DFT results

crystal; symmetry; case; measured; functional; remark; result
Ba2MgAsP; Cmc2_1; -; -; r²SCAN+rVV10; -; "elastic constant (C11) 81.8 GPa; elastic constant (C12) 22.5 GPa; elastic constant (C13) 26.4 GPa; elastic constant (C22) 62.0 GPa; elastic constant (C23) 29.5 GPa; elastic constant (C33) 64.4 GPa"
dolomite-type SrMg(CO3)2; -; -; -; r2SCAN meta-GGA; -; "nearest neighbours (C–O) 1.28 Å; nearest neighbours (Mg–O) 2.07 Å; nearest neighbours (Sr–O) 2.56 Å"
MoCuAl10; P-1; neutral Cu-on-Al antisite (next to 10 Al, 1 Cu and 1 Mo), 36-atom cell, from the pure elements; -; SevenNet-0 (machine-learned potential); -; formation energy -0.19 eV
BaTb2S4; Pnma; at 300 K; -; r²SCAN+rVV10; -; "median speed (heat carriers along the best direction) 1.8 km/s; median lifetime (heat carriers along the best direction) 12 ps"
Sr2ScAlSe5 (strontium scandium aluminum selenide); Cmc2_1; conduction electrons; -; HSE06 + SOC; -; "highest power factor over relaxation time (300 K) 4.4 ×10¹⁰ W/(m K² s); highest power factor over relaxation time (600 K) 11 ×10¹⁰ W/(m K² s); highest power factor over relaxation time (900 K) 17 ×10¹⁰ W/(m K² s)"
NaHgCdGaPo4; I-4; -; -; HSE06+D3; -; formation energy -0.27 eV/atom
Ca2CoH5; I4mm; -; -; r2SCAN meta-GGA; -; "mean Bader charge (Ca) 1.45 e; mean Bader charge (Co) -0.20 e; mean Bader charge (H) -0.54 e"
Sr9Cu2Zn4O14 (strontium copper zinc oxide); C2/m; conduction electrons; -; HSE06 + SOC; -; "Seebeck coefficient at 900 K (doping 1e+18 per cm³) -573 μV/K; Seebeck coefficient at 900 K (doping 1e+19 per cm³) -375 μV/K; Seebeck coefficient at 900 K (doping 1e+20 per cm³) -182 μV/K"
SiBr2Cl; C2/m; -; -; HSE06 hybrid DFT; -; theoretical least direct gap 5.40 eV
CdZnSi2As4; I-4; (100) in-plane biaxial strain of -1%; -; PBE0; -; lowest optical phonon at the zone centre (negative if imaginary) 63.26 cm⁻¹
C8H5ClN4; P-1; -0.5% biaxial strain in the (001) plane; -; r²SCAN+D3(BJ); -; "hole mass (harmonic mean over directions) 2.008 m_e; energy relative to the unstrained cell 0.120 meV/atom; mean in-plane stress, positive in tension -0.166 GPa"
intermetallic La2Sn3Bi3; Pmmm; -; -; r²SCAN+rVV10; -; "colour CIELAB (L*) 85; colour CIELAB (a*) 0.00; colour CIELAB (b*) 2; colour CIELAB (C*) 2"
W–O glass (25 at.% W and 75 at.% O); -; cobalt substituting for tungsten (Co_{W}); -; HSE06 hybrid DFT; "this method missed its lab check; a learned potential made the glass; often inside a band"; standard deviation over sites of the vertical level above valence band (charge -2 to -3) 0.48 eV
intermetallic TaNiIrZn; I-4m2; recoil-free γ-ray resonance absorption by iridium-193; -; r2SCAN meta-GGA; -; isomer shift against Ir metal (Ir) 0.88 mm/s
thortveitite-type calcium pyroarsenate; C2/m; -; -; HSE06 hybrid DFT; -; "theoretical least direct gap 5.71 eV; theoretical band gap with spin-orbit coupling 5.71 eV"
intermetallic Ti4Co3Pd; R-3m; -; -; r2SCAN meta-GGA; metallic, and in good metals electrons carry most of the heat; "bulk over shear modulus 2.51; longitudinal sound speed 5.85 km/s; transverse sound speed 2.98 km/s; mean sound speed 3.34 km/s; Debye temperature 413 K; minimum lattice thermal conductivity 1.1 W/(m K)"
As2OS2; P1; -; -; r²SCAN+rVV10; -; "mean on site force constant (As) 225 N/m; mean on site force constant (O) 229 N/m; mean on site force constant (S) 120 N/m"
BeBr2 (beryllium bromide); Ibam; structure relaxed with r2SCAN+rVV10; formation enthalpy = -1.28 eV/atom (298 K); RPA; -; formation energy -1.23 eV/atom
SrMg2AlN3 (strontium magnesium aluminum nitride); Pnnm; -; -; r²SCAN+U ΔSCF, scaled to measurement; -; estimated energy of Ce³⁺'s lowest 4f-5d absorption 1.48 eV
CuPt-ordered InGaP2; R3m; (10-10) in-plane biaxial strain of +3%; -; GFN1-xTB (tight binding); -; volume 25.0 Å³/atom
ScVO2(TeO3)2; P2_1/c; -; -; AMSET without the carriers' screening of phonons (r²SCAN's bands fitted to HSE06's, with spin-orbit coupling); -; "mobility of electrons at 900 K by AMSET 0.0 cm²/(V s); peak power factor with electrons at 900 K by AMSET 0.1 μW/(cm K²); Seebeck coefficient with 10¹⁹ electrons per cm³ at 900 K by AMSET -577 μV/K; peak figure of merit with electrons at 900 K for an assumed lattice 0.01; mobility of electrons at 900 K by AMSET along the second-best axis 0.0 cm²/(V s); rate at which polar phonons scatter electrons in the pure crystal at 900 K 1722.0 per ps"
BiScMoO6; P-31c; (0001) surface, ending in half a plane of Bi over 3 O, from the bulk band edges; -; HSE06 hybrid DFT; -; surface ionization energy 5.34 eV
Zr2Ti4Ga3C3 (zirconium titanium gallium carbide); C2/c; -; -; r2SCAN meta-GGA; -; "field gradient Vzz (Zr) 4.36 ×10²¹ V/m²; field gradient's asymmetry (Zr) 0.08; quadrupole coupling size (Zr) 18.6 MHz; highest NQR line (Zr) 5.56 MHz"
Li2ZnSiO4; Pmn21; (010) surface, ending in Li2O2 over ZnSiO, from the bulk band edges; -; r2SCAN meta-GGA; -; surface ionization energy 6.36 eV